- HfK2O6W (space group Fm-3m): GGA-PBEsol mean electronic dielectric constant ε∞ 5.347, Tr(κL)/3 at 300 K 11.04 W m-1 K-1, isotropic average of the lattice thermal conductivity tensor at 300 K in the absence of isotopic disorder 11.15 W m-1 K-1, long-wavelength refractive index n∞ averaged over polarisation directions 2.312, birefringence Δn (ne − no) 0.000
- C13H20BNO2 (space group P-1): r²SCAN+rVV10 me* 4.10 m_0
- Ru4Sc3Zr (space group R-3m), Mössbauer signal from 99Ru nuclei: r²SCAN site-averaged isomer shift δIS (rel. to Ru metal) -0.10 mm/s
- LaMg2P3Zn(10-10) (space group P63/mmc), Mg2P (out of Mg2ZnP3) termination above ZnP2 (out of Mg2ZnP3) and 2 La: r²SCAN surface formation energy 0.76 J/m²